F12Sb2Sr [P-1], point defect Sb_Sr by DFT-HSE06 → transition level ε(+3/+1) measured from the VBM 1.91 eV, transition level ε(+3/+1) measured down from the CBM 5.33 eV
Ru2Sb2Sr [I4/mmm] by DFT-r2SCAN → CIE L* 74, a* value -4, b* 12, CIELAB chroma C* 13
NbW [Cmmm], pressure: 10 GPa by DFT-HSE06 → calculated electronic band gap 0.00 eV
NOTi2 [P4/mmm] by DFT-r2SCAN → R(450 nm) 73 %, R(550 nm) 84 %, R(633 nm) 88 %, R(650 nm) 89 %
MgSe2Zn [Pmc21], point defect Li_Zn by DD-RSH-CAM (remark: further charges may be stable) → transition level ε(+1/0) measured from the VBM 0.59 eV, donor ionization energy (+1/0) 3.21 eV, acceptor ionization energy (0/-1) 0.61 eV, transition level ε(0/-1) measured down from the CBM 3.19 eV
Sb(0001) on Ta-ended TaN(0001) (ε-TaN structure) by r²SCAN+rVV10 → reversible work per unit area to separate the interface into two free surfaces 3.21 J m⁻², work of adhesion (lesser of the work of separation and twice the metal surface energy) 0.60 J m⁻², contact angle 0 degrees, interfacial separation 1.85 angstrom
Rh(001) on a diamond-type C(110) substrate by r²SCAN+rVV10 with HSE06 band edges → electron injection barrier 4.09 eV
CoPuSb [F-43m] by DFT-HSE06 → calculated minimum direct band gap 0.85 eV
AsCa4NSe [I4mm] by DFT-r2SCAN → 1D u_rms(Ca) at 298 K 0.114 angstrom, 1D u_rms(As) at 298 K 0.094 angstrom, 1D u_rms(N) at 298 K 0.084 angstrom, 1D u_rms(Se) at 298 K 0.106 angstrom
rhombohedral NiS(02-21) on a cubic BaTe(100) substrate by r²SCAN+rVV10 → shortest interfacial contact distance 2.55 angstrom, dipole-induced potential shift at the interface 1.67 eV
Ir4MnTi5 [P4/mmm] by DFT-r2SCAN → main component Vzz of the EFG tensor at Mn 4.76 ×10²¹ V/m², η of the EFG at Mn 0.00, absolute value of eQV_zz/h at the manganese nucleus 38.0 MHz, highest NQR transition frequency for Mn 11.4 MHz
orthorhombic Si2N2O(110) on a tetragonal WSi2(001) substrate by r²SCAN+rVV10 (remark: this method missed its lab check) → film-normal component of the film material's bulk static dielectric tensor 5.92, electronic contribution to the film material's bulk dielectric constant along the normal 3.20